DFT results

Ge2 Ir1 Y1 (Cmcm, No. 63) was studied in HSE06, where its unit cell volume (16 atoms) equals 309.3 Å³. Co2 Fe12 O24 Zn3 (Imm2, No. 44) was studied in r2SCAN+U, where its conventional cell volume equals 901.2 Å³ and its number of atoms in the cell equals 82. K1 Pr1 Se2 Sn1 Te1 (P3m1, No. 156) was studied in r2SCAN+rVV10, where its cell volume V (Z = 1) equals 192.6 Å³ and its volume per atom equals 32.10 Å³. Pt9 Rh15 Sn4 (C2/m, No. 12) was studied in r2SCAN, where its volume of the conventional unit cell equals 841.1 Å³, its number of formula units Z equals 2 and its volume per atom equals 15.02 Å³. Bi1 C1 La3 (Cmmm, No. 65) was studied in r2SCAN+rVV10, where its unit cell volume (Z = 4) equals 565.4 Å³ and its volume per atom equals 28.27 Å³. Within r2SCAN, Cr1 Fe1 S4 Ti1 (Imma, No. 74) is found to have a volume of the conventional unit cell (Z = 4) of 509.9 Å³. Within HSE06, Bi2 F8 Fe1 (C2/m, No. 12) is found to have a volume of the conventional unit cell of 328.9 Å³ and a number of formula units Z of 2. Within HSE06, Al1 As1 is found to have a cell volume V of 183.7 Å³ and a number of formula units Z of 4. HfOS (R-3m) was studied in r2SCAN, where its volume of the unit cell (hexagonal axes, 18 atoms) equals 308.3 Å³. Li2BaSrSb2 (P-3m1) was studied in r2SCAN, where its unit cell volume equals 180.3 Å³ and its number of atoms in the cell equals 6. Ge1 Si1 Y2 (Amm2, No. 38) was studied in PBEsol, where its unit cell volume equals 172.2 Å³ and its number of formula units Z equals 2. Within r2SCAN, Ir1 Nb6 Ru1 (Pm-3, No. 200) is found to have a conventional cell volume of 136.1 Å³ and a number of atoms in the cell of 8. Co1 O8 P2 Sr1 Zn1 (P-1, No. 2) was studied in r2SCAN+U, where its unit cell volume equals 309.1 Å³ and its number of atoms in the cell equals 26. Within SevenNet-0 (machine-learned potential), F4 Np1 (I41/amd, No. 141) (remark: doubtful: it relaxed to a cell whose proportions differ from the given one's by over 8%) is found to have a unit cell volume of 305.6 Å³, a number of atoms in the cell of 20 and a volume per atom of 15.28 Å³. Ag1 Al3 Cu1 (P3m1, No. 156) was studied in PBEsol, where its unit cell volume (5 atoms) equals 79.90 Å³. Nb3 S8 Ti1 (C2/m, No. 12) was studied in vdW-DF3-opt2, where its unit cell volume (Z = 2) equals 452.5 Å³ and its volume per atom equals 18.85 Å³. Within r2SCAN+rVV10, Al2 Cl8 Ge1 (C2/m, No. 12) is found to have a unit cell volume of 592.0 Å³ and a number of formula units Z of 2. Cs1 Pb1 (P42/nnm, No. 134) was studied in r2SCAN, where its unit cell volume equals 1002 Å³, its number of formula units Z equals 8 and its volume per atom equals 62.63 Å³. Within r2SCAN+U, FrMnF3 (Pm-3m) is found to have a cell volume V of 84.25 Å³ and a number of atoms in the cell of 5. Hf1 Ru1 Si1 (P-62m, No. 189) was studied in r2SCAN, where its conventional cell volume equals 139.2 Å³ and its number of formula units Z equals 3. Within PET-OMAD-S (machine-learned potential), Al1 As4 Ga3 (P-4m2, No. 115) is found to have a unit cell volume of 182.2 Å³, a number of formula units Z of 1 and a volume per atom of 22.78 Å³. Ga1 O4 Ru1 (I41md, No. 109) was studied in r2SCAN+rVV10, where its volume of the conventional unit cell equals 245.8 Å³, its number of atoms in the cell equals 24 and its volume per atom equals 10.24 Å³. Al3 Nb1 Rh1 Ru4 Ti1 (Amm2, No. 38) was studied in PBE, where its unit cell volume (20 atoms) equals 289.2 Å³ and its volume per atom equals 14.46 Å³. CaMgCo2Al8 (Cmmm) was studied in MACE-MPA-0 (machine-learned potential), where its unit cell volume (24 atoms) equals 430.3 Å³. Within r2SCAN+SOC, Al1 Ge1 W1 (I4mm, No. 107) is found to have a volume of the unit cell of 89.93 Å³ and a number of atoms in the cell of 6. MnP-type PdGe (Pnma) was studied in PBE, where its conventional cell volume equals 132.4 Å³ and its number of atoms in the cell equals 8. NbRe2 (P-3m1) was studied in LDA, where its cell volume V (Z = 1) equals 46.08 Å³. Fe1 Te1 Y4 (Pnma, No. 62) was studied in r2SCAN, where its cell volume V equals 647.0 Å³ and its number of atoms in the cell equals 24. Au2 In1 Sn7 (P1, No. 1) was studied in HSE06, where its unit cell volume (Z = 1) equals 252.1 Å³ and its volume per atom equals 25.21 Å³. Au1 Pd7 (Fm-3m, No. 225) was studied in HSE06, where its volume of the conventional unit cell equals 488.5 Å³ and its number of atoms in the cell equals 32. Within r2SCAN+U, Ag1 Ba3 Co1 Fe1 O8 (Cm, No. 8) is found to have a conventional cell volume (Z = 2) of 436.0 Å³. Within PBEsol, Ga1 Sb1 is found to have a volume of the conventional unit cell (8 atoms) of 228.4 Å³.